crystal & space group & theory & remark & result \\
\hline
Y4S2TeSeH4 & C2/m & PET-OMAD-S (machine-learned potential) & - & volume of the unit cell (24 atoms) 382.8 Å³; volume per atom 15.95 Å³ \\
Ru2PtAl3 & Cmmm & r2SCAN & - & volume of the unit cell (12 atoms) 161.7 Å³; volume per atom 13.47 Å³ \\
KLi2CuO2 & I4mm & r2SCAN & - & volume of the unit cell 156.0 Å³; number of atoms in the cell 12 \\
BaEu4Y4 & I4/mmm & HSE06 & - & volume of the unit cell 753.3 Å³; number of formula units Z 2 \\
Y2Sc3AlN6 & C2/m & MACE-MPA-0 (machine-learned potential) & - & volume of the unit cell 290.8 Å³; number of formula units Z 2 \\
Cs2AlGaC4O12 & P-1 & PBEsol & doubtful: it relaxed to a cell whose proportions differ from the given one's by over 8% & volume of the unit cell 265.7 Å³; number of formula units Z 1 \\
TbPt2Zn & P6_3/mmc & PBE & - & volume of the unit cell (Z = 2) 152.4 Å³; volume per atom 19.05 Å³ \\
beta-CsCl & - & r2SCAN & - & volume of the unit cell 343.4 Å³; number of formula units Z 4 \\
ScZr3C & Pm-3m & r2SCAN & - & volume of the unit cell (5 atoms) 100.0 Å³; volume per atom 20.01 Å³ \\
LaGe5 & Immm & PBEsol & - & volume of the unit cell (12 atoms) 245.5 Å³ \\
Ca2SiS4 & Ama2 & r2SCAN & - & volume of the unit cell 636.2 Å³; number of formula units Z 4 \\
MgNi3Fe5Cr3O16 & R3m & r2SCAN & - & volume of the unit cell (hexagonal axes, Z = 3) 856.8 Å³ \\
KLaRu2O6 & Amm2 & MACE-MPA-0+D3(BJ) (machine-learned potential) & - & volume of the unit cell (20 atoms) 247.8 Å³ \\
LuAgO2 & P6_3/mmc & PBEsol & - & volume of the unit cell (Z = 2) 123.3 Å³ \\
NaPd2PtCd2 & P4/mmm & r2SCAN & - & volume of the unit cell 104.9 Å³; number of formula units Z 1; volume per atom 17.48 Å³ \\
kesterite Cu2ZnSnSe4 & - & PET-OMat-S (machine-learned potential) & - & volume of the unit cell 382.1 Å³; number of formula units Z 2 \\